DFT results

With HSE06, we obtain for the (110) P4PdSi3 surface (space group No. 121) (PdSiP2 termination above Si2P2, from the bulk band edges) a surface ionization potential of 5.89 eV.

Calculations on the (01-12) norsethite barium magnesium carbonate surface (space group No. 166) (O termination above C, 2 O and BaMg, from the bulk band edges) with HSE06 yield a surface ionization potential of 8.58 eV.

Calculations on the (001) LaO6SbSr2 surface (space group No. 14) (O termination above 2 Sr, O, 2 O, LaSb, 2 O, O, 2 Sr, O and O, from the bulk band edges) with r2SCAN yield a surface ionization potential of 4.44 eV.

Calculations on the (110) Ba8HfO24Ti7 surface (space group No. 107) (a half layer of O termination above Ba4HfTi3O4, from the bulk band edges) with r2SCAN yield a surface ionization potential of 6.27 eV.

Calculations on the (100) BaNOY surface (space group No. 29) (10.7 Å thick layer) with PBEsol yield a surface ionization potential of 2.67 eV.

With HSE06, we obtain for the (0001) tungsten sulfoselenide surface (space group No. 164) (Se termination above W, from the bulk band edges) a surface ionization potential of 4.84 eV.

Calculations on the (11-3) double perovskite IrLa2MgO6 surface (O termination above 3 O, from the bulk band edges) with r2SCAN yield a surface ionization potential of 4.46 eV.

With r2SCAN, we obtain for the (001) LiO8P2Sb surface (space group No. 12) a surface ionization potential of 7.88 eV.

With HSE06, we obtain for the (101) AgBaFSe surface (space group No. 129) (Se termination above AgF, from the bulk band edges) a surface ionization potential of 5.35 eV.

Experimentally, Te (P3121) has a surface ionisation energy of 4.9 eV (photoemission threshold). With r2SCAN+rVV10, we obtain for the (11-20) surface of trigonal Te (space group P3121) (ending in 2 Te over Te, from the bulk band edges) a surface ionization potential of 4.66 eV.

With r2SCAN, we obtain for the (010) surface of InAlN2 (space group Pmc21) a surface ionization potential of 5.23 eV.

With HSE06, we obtain for the (101) surface of BaVSi2O7 (space group I4/m) (ending in O over O and V, from the bulk band edges) a surface ionization potential of 7.66 eV.